BaI2 (Fm-3m) was studied in r2SCAN meta-GGA, where its mass density equals 4.51 g/cm³, its decomposition energy (negative if stable) equals 10 meV/atom and its cohesion energy equals 3.60 eV/atom. When BaI2 (Pnma) is measured, the cohesive energy is 237 kcal/mol. When BaI2 (orthorhombic, Pnma) is measured, the density is 5.15 g/cm³ (298 K).

PtRuAgAl (F-43m) was studied in revTPSS, where its electronic DOS in a window of about ±0.2 eV centered on the Fermi energy equals 0.907 states/eV per atom and its mean carrier speed at the Fermi energy equals 3.478 10⁵ m/s.

HgCl2·H2O (P21) was studied in r2SCAN+rVV10, where its mass density equals 4.61 g/cm³, its decomposition energy (negative if stable) equals 34 meV/atom and its cohesion energy equals 2.74 eV/atom.

rock-salt PbSe was studied in PET-OMAD-S (machine-learned potential) (remark: without LO-TO splitting), where its highest phonon wavenumber at q = 0 (without LO–TO splitting) equals 50 1/cm. Measurements on it find a zone-centre TO phonon of 44 cm⁻¹ (NaCl type, 77 K).

Within DFT (PBEsol), Cd substituting for Tl in a sheet of TlGeF3 (1 in 4) (remark: doubtful) is found to have an E_vac − E_VBM of 4.06 eV.

Within r2SCAN meta-GGA, CsFeCuAs2 (P4/nmm) is found to have a maximum on-site magnetic moment of 2.92 Bohr magnetons, a magnetisation μ_0M of 0.00 T, an abs((N_↑ − N_↓)/(N_↑ + N_↓)) at E_F of 0.0 % and a ferromagnetic stabilization energy relative to the lowest competing magnetic order of -376 meV per magnetic atom.

Sc2Zr2N2S3 (R-3m) was studied in r2SCAN meta-GGA, where its integrated solar absorptance A_sol of an optically flat surface equals 60 %, its plasmonic FOM (−Re ε/Im ε) at 633 nm equals 0.00 and its reflectivity at 633 nm equals 31 %.

Mg2Si (Fm-3m) was studied in DFT (PBEsol), where its incompressibility equals 57 GPa. As measured, it has a bulk modulus of 55 GPa.

Within r2SCAN+rVV10, LaAgTe2 (P3m1) is found to have a mass density of 6.16 g/cm³, a decomposition energy (negative if stable) of 75 meV/atom and a cohesion energy of 4.23 eV/atom.

FeBrCl2 (C2/m) was studied in r2SCAN+U, where its atomic volume equals 26.1 Å³ per atom.

Within PET-OMat-S (machine-learned potential), PdRuGe (F-43m) is found to have an atomic volume of 16.3 Å³ per atom.

Within DFT (PBE), a (001) slab of Nb2Ni3Pt10 (C2/m) (non-spin-polarized) is found to have an E_surf of 1.17 J m-2.